rhombohedral Pt3Cu2 in R-3m by r2SCAN+SOC => unit-cell volume (hexagonal axes) 209.6 Å³, number of formula units Z 3
orthorhombic Mn2Co in Imma by r2SCAN meta-GGA => volume of the conventional unit cell 301.7 Å³, number of formula units Z 8
cubic PdAg7 in Fm-3m by DFT (PBEsol) => unit-cell volume 522.3 Å³, number of formula units Z 4
tetragonal Fe8Pt in I4/mmm by r2SCAN meta-GGA => conventional cell volume 220.3 Å³, number of formula units Z 2
rhombohedral Ga4Al3Sb2As5 in R3m by GFN1-xTB (tight binding) => conventional cell volume (hexagonal axes) 1017 Å³, number of formula units Z 3, volume per atom 24.21 Å³
trigonal InB2N2P in P3m1 by DFT (PBE) => volume of the unit cell (6 atoms) 67.41 Å³
monoclinic Lu4Te3SeS3 in C2 by DFT (PBEsol) => cell volume (Z = 2) 564.0 Å³
orthorhombic ordered Ti0.5Hf0.5Si2 in F222 by PW91 => unit cell volume 369.8 Å³, number of atoms in the cell 24
Zn3BeSi2O8 in R3 by r2SCAN meta-GGA => unit cell volume (hexagonal axes, 126 atoms) 1426 Å³
trigonal Ga3B19N16 in P-3m1 by r2SCAN meta-GGA => unit cell volume 772.2 Å³, number of atoms in the cell 76
triclinic C16Co2F24S8 in P-1 by r2SCAN+rVV10 => cell volume V 687.6 Å³, number of atoms in the cell 50
TiV2O7 in Cmmm by r2SCAN+U => volume of the conventional unit cell 294.0 Å³, number of formula units Z 2
hexagonal perovskite RbNiCl3 by DFT (PBE) => cell volume 261.1 Å³, number of formula units Z 2
monoclinic MnCr4VS8 in C2/m by r2SCAN meta-GGA => volume of the conventional unit cell (Z = 2) 479.9 Å³
cubic CaFe4Sb12 in Im-3 by MS2 => unit-cell volume 759.9 Å³, number of atoms in the cell 34
orthorhombic Cd3ZnSe4 in Amm2 by r2SCAN meta-GGA => volume of the unit cell 435.6 Å³, number of formula units Z 2